Calculated properties

| compound | symmetry | method | mean phonon frequency by HSE06 [cm⁻¹] | zero-point energy by HSE06 [meV per atom] | lowest phonon among the waves that double the cell (negative if imaginary) by HSE06 [cm⁻¹] | top of the phonon spectrum by HSE06 [cm⁻¹] | mean force constant of Ag by HSE06 [N/m] |
|---|---|---|---|---|---|---|---|
| Ag3AsS4 | Pmn21 | harmonic phonons in HSE06 (as a correction to r2SCAN's) | 173 | 32.2 | 24 | 420 | 39.7 |